Within r2SCAN meta-GGA, TiRhGe in P-62m, #189 is found to have an unscreened Drude plasma frequency ħω_p of 2.39 eV, a minimum unscreened plasma energy over polarizations of 1.91 eV, a lowest plasmon frequency of 18.56 eV, a solar absorptivity of the opaque material of 45 %, a VLT (10 nm film) of 20 % and an energy width ΔE of the hyperbolic window of 0.00 eV.

Within r²SCAN+rVV10, Rb2K3TlBr6 in C2/m, #12 is found to have a Bader partial charge averaged over Rb sites of 0.83 e, a Bader partial charge averaged over K sites of 0.84 e, a Bader partial charge averaged over Tl sites of 0.67 e and a Bader partial charge averaged over Br sites of -0.81 e.

Within HSE06 hybrid DFT, MnIr3O8 in R-3m (+2% uniaxial strain along [11-20], other dimensions held) (remark: doubtful: the cells may be in different spin or electronic states, so their differences needn't come from the stated change) is found to have a net magnetic moment μ of 0.2 Bohr magnetons per atom.

Electrons in HfZrO4 in I41/a was studied in HSE06 + spin-orbit coupling, where its Seebeck coefficient at 600 K and a carrier concentration of 1e+18 cm⁻³ equals -617 uV/K, its Seebeck coefficient at 600 K and a carrier concentration of 1e+19 cm⁻³ equals -420 uV/K, its Seebeck coefficient at 600 K and a carrier concentration of 1e+20 cm⁻³ equals -240 uV/K and its Seebeck coefficient at 600 K and a carrier concentration of 1e+21 cm⁻³ equals -136 uV/K.

paracostibite CoSbS was studied in r2SCAN meta-GGA, where its C44 equals 70.4 GPa, its C55 equals 85.2 GPa and its C66 equals 83.1 GPa.

Ba2Zn2As3 in C2/m, #12 was studied in HSE06 hybrid DFT, where its theoretical band gap Eg equals 0.6 eV.

Within r²SCAN+rVV10, AcMg3P3 in R-3, #148 is found to have an energy spacing of the two uppermost valence bands of 0.02 eV.

Within HSE06 hybrid DFT, YAgMo2O8 in P-1 is found to have a theoretical band gap Eg of 3.1 eV.